Computed values

Calculations on K2HBr5 (space group P2/m, #10) with r2SCAN+rVV10 yield a M_tot per f.u. of 0.00 Bohr magnetons.
Calculations on Sr3Mn2P2As2 (space group C2/c, #15) with PBE yield a net magnetic moment of 0.01 μB per formula unit.
With PBE, we obtain for V2RhB2 (space group Pnnm, #58) a total spin moment of 0.00 μB per formula unit.
Calculations on CaCuHg2F8 (space group P-1, #2) with r2SCAN yield a magnetic moment of 1.00 μB per formula unit.
With LDA, we obtain for CsNpCuS3 (space group Cmcm) a magnetic moment of 3.0 μB/formula unit.
Calculations on Ag(VO)2(PO4)2 (space group P2_1/c, #14) with r2SCAN+U yield a total magnetic moment of 0.00 μB per formula unit.
With r2SCAN, we obtain for RaSrO2 (space group P6_3/mmc, #194) a net moment per formula unit of 0.00 μB.
With r2SCAN, we obtain for TlHoO2 (space group R-3m, #166) (remark: 4f moments left out) a net magnetic moment of 0.00 μB/formula unit.